Calculated properties

crystal  space group  functional  result
LiU3O8  P-6  DFT-HSE06  conventional cell volume (Z = 1) 170.5 Å³
FrLiZnS2  I-4m2  DFT-r2SCAN  conventional cell volume 239.0 Å³; number of atoms in the cell 10; volume per atom 23.90 Å³
BiAl2BO6  C2, #5  SevenNet-0 (machine-learned potential)  conventional cell volume (Z = 2) 244.2 Å³
Sr3Cu2Sc2O5S2  I4/mmm, #139  revPBE  conventional cell volume 450.0 Å³; number of formula units Z 2
LaPaO4  P4/mmm, #123  r²SCAN+rVV10  conventional cell volume (Z = 1) 83.46 Å³
Zr3Ir2CuZnGa2  Amm2, #38  DFT-r2SCAN  conventional cell volume (18 atoms) 302.2 Å³
sodalite-type Sr4Al6O12Te  -  DFT-r2SCAN  conventional cell volume 828.9 Å³; number of formula units Z 2; volume per atom 18.02 Å³
Rb3Sc8S12  P-3m1, #164  DFT-r2SCAN  conventional cell volume (Z = 1) 523.2 Å³; volume per atom 22.75 Å³